DFT results

Calculations on Cu₃MgCa₂ in P6₃/mmc with r2SCAN yield a ⟨q_Bader⟩(Ca) of 1.27 e, a ⟨q_Bader⟩(Mg) of 1.17 e and a ⟨q_Bader⟩(Cu) of -1.24 e.

Calculations on Y4CSe in C2/c with r2SCAN yield a ⟨q_Bader⟩(Y) of 1.06 e, a ⟨q_Bader⟩(C) of -2.55 e and a ⟨q_Bader⟩(Se) of -1.70 e.

Calculations on PtCuZn3Sn2 in P63/mmc with r2SCAN yield a ⟨q_Bader⟩(Pt) of -1.26 e, a ⟨q_Bader⟩(Cu) of -0.39 e, a ⟨q_Bader⟩(Zn) of 0.18 e and a ⟨q_Bader⟩(Sn) of 0.56 e.

With r2SCAN, we obtain for AuHfSc in C2/m a ⟨q_Bader⟩(Sc) of 1.54 e, a ⟨q_Bader⟩(Hf) of 0.29 e and a ⟨q_Bader⟩(Au) of -1.84 e.

Calculations on ZrHf₃As₄ in P3m1 with r2SCAN yield a ⟨q_Bader⟩(Hf) of 1.69 e, a ⟨q_Bader⟩(Zr) of 1.62 e and a ⟨q_Bader⟩(As) of -1.68 e.

Calculations on Pb₅Ba₃ in Cmcm with r2SCAN yield a ⟨q_Bader⟩(Ba) of 1.19 e and a ⟨q_Bader⟩(Pb) of -0.71 e.

Calculations on Cu₂Ge₃O₈ in C2/m with r2SCAN+U yield a ⟨q_Bader⟩(Cu) of 1.28 e, a ⟨q_Bader⟩(Ge) of 2.51 e and a ⟨q_Bader⟩(O) of -1.26 e.

Calculations on GaNiBa in C2/m with r2SCAN+rVV10 yield a ⟨q_Bader⟩(Ba) of 1.00 e, a ⟨q_Bader⟩(Ni) of -0.52 e and a ⟨q_Bader⟩(Ga) of -0.48 e.

Calculations on Mn2CuSnGe in Pmma with r2SCAN yield a ⟨q_Bader⟩(Mn) of 0.41 e, a ⟨q_Bader⟩(Cu) of -0.13 e, a ⟨q_Bader⟩(Sn) of -0.16 e and a ⟨q_Bader⟩(Ge) of -0.53 e.

Calculations on YCoSi in Pnma with r2SCAN yield a ⟨q_Bader⟩(Y) of 1.59 e, a ⟨q_Bader⟩(Co) of -0.69 e and a ⟨q_Bader⟩(Si) of -0.90 e.

Calculations on La₄SeS₃ in Cmmm with r2SCAN+rVV10 yield a ⟨q_Bader⟩(La) of 1.56 e, a ⟨q_Bader⟩(Se) of -1.48 e and a ⟨q_Bader⟩(S) of -1.59 e.

Calculations on AgTiB in P-3m1 with r2SCAN yield a ⟨q_Bader⟩(Ti) of 1.34 e, a ⟨q_Bader⟩(Ag) of -0.43 e and a ⟨q_Bader⟩(B) of -0.92 e.

With r2SCAN, we obtain for SnTl₅Ca₆ in Cmmm a ⟨q_Bader⟩(Ca) of 1.33 e, a ⟨q_Bader⟩(Tl) of -1.27 e and a ⟨q_Bader⟩(Sn) of -1.67 e.

Calculations on C₁₀H₉O₃N₂Cl·H₂O in P1 with r2SCAN+rVV10 yield a ⟨q_Bader⟩(C) of 0.38 e, a ⟨q_Bader⟩(H) of 0.27 e, a ⟨q_Bader⟩(O) of -1.24 e, a ⟨q_Bader⟩(N) of -0.79 e and a ⟨q_Bader⟩(Cl) of -0.22 e.

Calculations on U₃PaCs₄S₁₂ in Im-3m with r2SCAN+rVV10 yield a ⟨q_Bader⟩(Cs) of 0.81 e, a ⟨q_Bader⟩(Pa) of 2.34 e, a ⟨q_Bader⟩(U) of 2.18 e and a ⟨q_Bader⟩(S) of -1.01 e.

Calculations on NbTi₃C₂ in R-3m with r2SCAN yield a ⟨q_Bader⟩(Ti) of 1.21 e, a ⟨q_Bader⟩(Nb) of 0.61 e and a ⟨q_Bader⟩(C) of -2.13 e.